r2SCAN predicts that SnZn3Se3Te (P3m1, trigonal) has a volume of the unit cell of 215.3 Å³ and a number of atoms in the cell of 8.
B1WC predicts that cadmium mercury zinc sulfide (Cd2Hg3ZnS6) (P3m1, trigonal) has a volume of the unit cell of 288.2 Å³, a number of formula units Z of 1 and a volume per atom of 24.01 Å³.
r2SCAN predicts that Ba3Mg2Cu2P4 (P-3m1) has a unit cell volume (Z = 1) of 265.3 Å³.
PBEsol predicts that TiGe3O8 (C222, orthorhombic) has a unit cell volume (24 atoms) of 258.8 Å³.
r2SCAN+rVV10 gives lutetium platinum aluminum germanide (Lu3PtAl3Ge2) (P-62m, hexagonal) a volume of the conventional unit cell (9 atoms) of 166.3 Å³ and a volume per atom of 18.48 Å³.
r2SCAN+D4 predicts that GaPBr4Cl4 (I-4) has a cell volume (20 atoms) of 644.6 Å³.
PET-OMat-S (machine-learned potential) predicts that intermetallic Mn2FeSn3 (Cmmm, orthorhombic) has a unit cell volume (12 atoms) of 222.7 Å³ and a volume per atom of 18.56 Å³.
MACE-MPA-0 (machine-learned potential) gives NaCu3OS (R3m, rhombohedral) a volume of the unit cell (hexagonal axes, Z = 3) of 338.4 Å³ and a volume per atom of 18.80 Å³.
r2SCAN+rVV10 gives strontium lead chloride (SrPbCl4) (Pmn21, orthorhombic) a conventional cell volume (Z = 2) of 306.6 Å³.
SevenNet-0 (machine-learned potential) gives intermetallic Ca2LiAl3 (C2/m, monoclinic) a conventional cell volume of 264.3 Å³ and a number of formula units Z of 2.
r2SCAN gives lanthanum gallium telluride (La2GaTe) (R-3m, rhombohedral) a cell volume V (hexagonal axes, 12 atoms) of 396.1 Å³.
LDA predicts that TaSbNbAsO10 (Amm2) has a cell volume (Z = 2) of 427.9 Å³.
r2SCAN+rVV10 gives Li2SiTeSe2 (Cmc21, orthorhombic) a cell volume V (Z = 4) of 595.0 Å³ and a volume per atom of 24.79 Å³.
vdW-DF-cx predicts that YAgBi2 (P4/nmm) has a unit cell volume (Z = 2) of 203.4 Å³.
PBEsol gives Si (P63/mmc, hexagonal) a unit-cell volume (4 atoms) of 56.19 Å³ and a volume per atom of 14.05 Å³.
LDA gives rhombohedral CdSnO3 a volume of the unit cell (hexagonal axes, 30 atoms) of 379.0 Å³ and a volume per atom of 12.63 Å³.